Formula	Symmetry	Functional	Remark	Result
MgZnSi2P4	I-4	HSE06 hybrid DFT	-	high-frequency dielectric constant ε_∞ 8.17; refractive index (RI) 2.86; birefringence Δn 0.017; below-gap reflectance 0.232; electronic polarizability 26.8 Å³ per formula unit
pyrochlore Hg₂Ni₂OF₆	-	r2SCAN+U	-	phonon free energy F_ph(50 K) 47 meV per atom; phonon free energy F_ph(100 K) 44 meV per atom; phonon free energy F_ph(200 K) 30 meV per atom; phonon free energy F_ph(298 K) 7 meV per atom; phonon free energy F_ph(600 K) -104 meV per atom; phonon free energy F_ph(1000 K) -308 meV per atom
tetragonal Ag1 Mo1 Ru2	P4/mmm, No. 123	DFT (PBEsol)	-	volume 14.7 Å³ per atom
orthorhombic Au2 Ge1 Pd1 Sr1	Imm2, No. 44	r2SCAN meta-GGA	metallic, and in good metals electrons carry most of the heat	electronic thermal conductivity κ_e at 300 K estimated using the Wiedemann-Franz law 23 W/(m·K); Pugh ratio (K/G) 4.21; longitudinal wave velocity 3.30 km/s; shear wave velocity 1.40 km/s; average sound velocity 1.58 km/s; Θ_D 171 K; amorphous limit of the lattice thermal conductivity 0.45 W/(m·K)